Ce3ScO4Br4 (Amm2); r2SCAN+rVV10; maximum local spin magnetic moment μ_spin within a sphere 0.94 μB
zirconium zinc aluminum germanide Zr3ZnAl3Ge2 (P-62m); r²SCAN; ε′(633 nm) 12; imaginary part of the dielectric constant at a wavelength of 633 nm 23
CdGaSbS (I2_12_12_1); r²SCAN; crystallographic density Dx 5.14 g/cm^3; cohesive energy Ec 2.77 eV per atom
Mg3Rh2AgIn3 (P-62m); r²SCAN; unscreened Drude plasma energy 4.60 eV; lowest principal unscreened plasma frequency 4.03 eV; lowest bulk plasmon energy 11.83 eV; Q_LSP (−ε′/ε″) at 633 nm 0.18; solar absorptance αs (opaque) 38 %; T_lum (film thickness 10 nm) 32 %